Na2PtC2 in P-3m1 | r2SCAN + spin-orbit coupling (remark: The undoped crystal's own electrons and holes change the coefficient by 10 μV/K or more up to 10¹⁹ per cm³ at 300 K, up to 10²⁰ at 600 K and up to 10²⁰ at 900 K, and the second set's often at heavier doping and lower temperature too. Those values, of which some even have their sign reversed, hang on the gap, and on giving electrons and holes the same relaxation time. r2SCAN usually makes a gap too narrow. HSE06 gives these bands a gap of 0.62 eV) | Seebeck coefficient α at 300 K without doping -156 μV K⁻¹ | Seebeck coefficient α at 600 K without doping -68 μV K⁻¹ | Seebeck coefficient α at 900 K without doping -42 μV K⁻¹
Cu2 Ge1 Mg1 Se4 in I-42m, no. 121 | HSE06 + spin-orbit coupling | Seebeck coefficient α at 600 K without doping -612 μV K⁻¹ | Seebeck coefficient α at 900 K without doping -362 μV K⁻¹
Ge1 Sb2 Te4 in Pbam, no. 55 | r2SCAN + spin-orbit coupling (remark: The undoped crystal's own electrons and holes change the coefficient by 10 μV/K or more up to 10¹⁸ per cm³ at 300 K, up to 10²⁰ at 600 K and up to 10²⁰ at 900 K, and the second set's often at heavier doping and lower temperature too. Those values, of which some even have their sign reversed, hang on the gap, and on giving electrons and holes the same relaxation time. r2SCAN usually makes a gap too narrow. HSE06 gives these bands a gap of 0.38 eV) | intrinsic Seebeck coefficient along the a axis at 300 K 136 μV K⁻¹ | intrinsic Seebeck coefficient along the a axis at 600 K 92 μV K⁻¹ | intrinsic Seebeck coefficient along the a axis at 900 K 77 μV K⁻¹ | Seebeck coefficient S<sub>b</sub> of the undoped material at 300 K -416 μV K⁻¹ | Seebeck coefficient S<sub>b</sub> of the undoped material at 600 K -247 μV K⁻¹ | Seebeck coefficient S<sub>b</sub> of the undoped material at 900 K -167 μV K⁻¹
Ba1 Se1 Te1 in Imm2, no. 44 | HSE06 + spin-orbit coupling | thermoelectric power of the undoped crystal parallel to the c axis at 300 K -1 μV K⁻¹ | thermoelectric power of the undoped crystal parallel to the c axis at 600 K 5 μV K⁻¹ | thermoelectric power of the undoped crystal parallel to the c axis at 900 K 12 μV K⁻¹
Ba1 Bi1 Na1 in P-62m, no. 189 | HSE06 + spin-orbit coupling | intrinsic Seebeck coefficient along the a axis at 300 K -717 μV K⁻¹ | intrinsic Seebeck coefficient along the a axis at 600 K -402 μV K⁻¹ | intrinsic Seebeck coefficient along the a axis at 900 K -286 μV K⁻¹ | thermoelectric power of the undoped crystal parallel to the c axis at 600 K -70 μV K⁻¹ | thermoelectric power of the undoped crystal parallel to the c axis at 900 K -97 μV K⁻¹
Ba1 Sb2 Zn2 in Pnma, no. 62 | r2SCAN + spin-orbit coupling (remark: The undoped crystal's own electrons and holes change the coefficient by 10 μV/K or more up to 10¹⁹ per cm³ at 300 K, up to 10²⁰ at 600 K and up to 10²⁰ at 900 K, and the second set's often at heavier doping and lower temperature too. Those values, of which some even have their sign reversed, hang on the overlap, and on giving electrons and holes the same relaxation time. r2SCAN can close a real gap. HSE06 gives these bands a gap of 0.05 eV) | Seebeck coefficient α at 300 K without doping -46 μV K⁻¹ | Seebeck coefficient α at 600 K without doping -56 μV K⁻¹ | Seebeck coefficient α at 900 K without doping -56 μV K⁻¹
Cd2OS in Cm | r2SCAN + spin-orbit coupling (remark: The undoped crystal's own electrons and holes change the coefficient by 10 μV/K or more up to 10¹⁸ per cm³ at 600 K and up to 10¹⁹ at 900 K, and the second set's often at heavier doping and lower temperature too. Those values, of which some even have their sign reversed, hang on the gap, and on giving electrons and holes the same relaxation time. r2SCAN usually makes a gap too narrow. HSE06 gives these bands a gap of 1.19 eV) | undoped Seebeck coefficient along the third-best conducting direction at 300 K -924 μV K⁻¹ | undoped Seebeck coefficient along the third-best conducting direction at 600 K -473 μV K⁻¹ | undoped Seebeck coefficient along the third-best conducting direction at 900 K -325 μV K⁻¹
Ag1 S4 Sc1 Sn1 in Imma, no. 74 | HSE06 + spin-orbit coupling | intrinsic Seebeck coefficient along the a axis at 600 K -603 μV K⁻¹ | intrinsic Seebeck coefficient along the a axis at 900 K -368 μV K⁻¹ | Seebeck coefficient S<sub>b</sub> of the undoped material at 600 K -201 μV K⁻¹ | Seebeck coefficient S<sub>b</sub> of the undoped material at 900 K -192 μV K⁻¹ | thermoelectric power of the undoped crystal parallel to the c axis at 600 K -438 μV K⁻¹ | thermoelectric power of the undoped crystal parallel to the c axis at 900 K -271 μV K⁻¹
Mg1 Te4 Zn3 in I-42m, no. 121 | r2SCAN + spin-orbit coupling | intrinsic Seebeck coefficient along the a axis at 900 K -580 μV K⁻¹ | thermoelectric power of the undoped crystal parallel to the c axis at 900 K -506 μV K⁻¹
F6 Ga1 In3 in Fmmm, no. 69 | r2SCAN + spin-orbit coupling (remark: The undoped crystal's own electrons and holes change the coefficient by 10 μV/K or more up to 10¹⁸ per cm³ at 900 K, and the second set's often at heavier doping and lower temperature too. Those values hang on the gap, and on giving electrons and holes the same relaxation time. r2SCAN usually makes a gap too narrow. HSE06 gives these bands a gap of 1.83 eV) | Seebeck coefficient α at 900 K without doping -316 μV K⁻¹
HfTi2Ni3PdAs4 in Pm | r2SCAN + spin-orbit coupling (remark: The undoped crystal's own electrons and holes change the coefficient by 10 μV/K or more up to 10²⁰ per cm³ at 300 K, up to 10²¹ at 600 K and up to 10²¹ at 900 K, and the second set's often at heavier doping and lower temperature too. Those values, of which some even have their sign reversed, hang on the overlap, and on giving electrons and holes the same relaxation time. r2SCAN can close a real gap. HSE06 gives these bands no gap) | Seebeck coefficient α at 300 K without doping -14 μV K⁻¹ | Seebeck coefficient α at 600 K without doping -6 μV K⁻¹ | Seebeck coefficient α at 900 K without doping -2 μV K⁻¹
Hf1 In2 S3 in P2<sub>1</sub>/m, no. 11 | HSE06 + spin-orbit coupling | Seebeck coefficient α at 300 K without doping -5 μV K⁻¹ | Seebeck coefficient α at 600 K without doping -22 μV K⁻¹ | Seebeck coefficient α at 900 K without doping -33 μV K⁻¹
As4 Mg1 in P4<sub>1</sub>2<sub>1</sub>2, no. 92 | HSE06 + spin-orbit coupling | intrinsic Seebeck coefficient along the a axis at 900 K -157 μV K⁻¹
triclinic NbS<sub>3</sub> | HSE06 + spin-orbit coupling | Seebeck coefficient S of the undoped material in its most conductive direction at 600 K -979 μV K⁻¹ | Seebeck coefficient S of the undoped material in its most conductive direction at 900 K -707 μV K⁻¹ | intrinsic Seebeck coefficient along the second most conductive axis at 600 K -422 μV K⁻¹ | intrinsic Seebeck coefficient along the second most conductive axis at 900 K -295 μV K⁻¹ | undoped Seebeck coefficient along the third-best conducting direction at 600 K 644 μV K⁻¹ | undoped Seebeck coefficient along the third-best conducting direction at 900 K 493 μV K⁻¹
Ag1 Cu1 Ge1 Te4 Zn1 in I-4, no. 82 | r2SCAN + spin-orbit coupling (remark: The undoped crystal's own electrons and holes change the coefficient by 10 μV/K or more up to 10²⁰ per cm³ at 300 K, up to 10²⁰ at 600 K and up to 10²⁰ at 900 K, and the second set's often at heavier doping and lower temperature too. Those values, of which some even have their sign reversed, hang on the overlap, and on giving electrons and holes the same relaxation time. r2SCAN can close a real gap. HSE06 gives these bands a gap of 0.19 eV) | intrinsic Seebeck coefficient along the a axis at 300 K -12 μV K⁻¹ | intrinsic Seebeck coefficient along the a axis at 600 K -23 μV K⁻¹ | intrinsic Seebeck coefficient along the a axis at 900 K -26 μV K⁻¹ | thermoelectric power of the undoped crystal parallel to the c axis at 300 K 6 μV K⁻¹ | thermoelectric power of the undoped crystal parallel to the c axis at 600 K 17 μV K⁻¹ | thermoelectric power of the undoped crystal parallel to the c axis at 900 K 38 μV K⁻¹
As1 P1 Ru1 in Pmn2<sub>1</sub>, no. 31 | HSE06 + spin-orbit coupling | intrinsic Seebeck coefficient along the a axis at 600 K 191 μV K⁻¹ | intrinsic Seebeck coefficient along the a axis at 900 K 56 μV K⁻¹ | Seebeck coefficient S<sub>b</sub> of the undoped material at 600 K 126 μV K⁻¹ | Seebeck coefficient S<sub>b</sub> of the undoped material at 900 K 38 μV K⁻¹ | thermoelectric power of the undoped crystal parallel to the c axis at 600 K 684 μV K⁻¹ | thermoelectric power of the undoped crystal parallel to the c axis at 900 K 483 μV K⁻¹